Sc5HfLi4 (P4/mmm) / PET-OMat-S (machine-learned potential) / heat of formation 0.17 eV/atom
HfPt3 on AlP(001) / r2SCAN with HSE06 band edges (remark: this method failed its lab check) / barrier height Φ_Bn 0.76 eV / barrier height Φ_Bp 1.50 eV
NiTeO4 (P21/c) / r2SCAN+U (remark: without LO-TO splitting) / highest optical phonon frequency at Γ 767 cm⁻¹
Na2PbMnBr6 (R3) / DFT-HSE06 / max abs(m) in Mn atomic spheres 4.56 Bohr magnetons
Ti3SnO8 (P2) / DFT-r2SCAN / theoretical density 5.07 g cm⁻³ / decomposition energy ΔE_d (compound minus competing phases) 23 meV atom⁻¹ / cohesive energy per atom 6.28 eV/atom
Zr2Zn3Al (Pmm2) / SevenNet-0 (machine-learned potential) (remark: without LO-TO splitting) / highest optical phonon frequency at Γ 320 cm⁻¹
CuBeO2 (P41212) / r2SCAN+U / total magnetic moment per atom 0.25 μB per atom
Hf3Sn (I4/mmm) / DFT-r2SCAN / CIE 1976 lightness 75 / CIELAB a* 1 / b* -3 / chroma in the CIE L*a*b* colour space 3
alpha-Ti (P63/mmc), +1% biaxial strain in the (10-10) plane / DFT-PBEsol / c lattice constant 4.632 Å / theoretical density 4.704 g cm⁻³ / mean nearest-neighbour distance 2.854 Å / minimum distance from Ti to its nearest neighbors 2.854 Å / longest Ti–neighbour distance in the first coordination sphere 2.931 Å / ε_⊥ (normal to the (10-10) plane) -0.967 %; vs measured: unstrained Ti (hcp (α), P63/mmc): a = 2.95, c = 4.68 Å (293 K, X-ray diffraction); unstrained Ti (α, hexagonal, P63/mmc): density = 4.5 g/cm³
cubic Ta(110)/orthorhombic SrGd2O4(100), fit 2 / r2SCAN+rVV10 / shortest interatomic distance across the interface 1.97 Å / interfacial dipole shift 2.89 eV
cubic InP (F-43m), point defect K_{In} / DD-RSH-CAM (remark: further charges may be stable) / (0/-) level relative to the valence band maximum 0.96 eV / (0/-) level's depth below the conduction band minimum 0.50 eV / (-/2-) level relative to the valence band maximum 1.07 eV / (-/2-) level's depth below the conduction band minimum 0.39 eV
Eu2Cu6P5 (I4/mmm) / DFT-r2SCAN / density of states at the Fermi level 0.23 per eV per atom
Bi3FeO6 (Cmc21) / r2SCAN+U / heat of formation -1.39 eV/atom
La8Bi3AsTe4 (R-3m) / r2SCAN+rVV10 / imaginary part of the interband dielectric function at 0.5 eV 7.6 / imaginary part of the interband dielectric function at 0.75 eV 3.2 / imaginary part of the interband dielectric function at 1 eV 1.4 / imaginary part of the interband dielectric function at 1.25 eV 0.92 / imaginary part of the interband dielectric function at 1.5 eV 1.5 / imaginary part of the interband dielectric function at 2 eV 5.4
S (Cmcm), at 8 GPa / rVV10 / lowest zone-center optical phonon frequency (negative if imaginary) 104.5 cm⁻¹
KPrPdO3 (C2/m), holes / DFT-HSE06 / maximum PF/τ at room temperature 24 ×10¹⁰ W/(m K² s) / maximum PF/τ at 600 K 33 ×10¹⁰ W/(m K² s) / maximum PF/τ at 900 K 39 ×10¹⁰ W/(m K² s)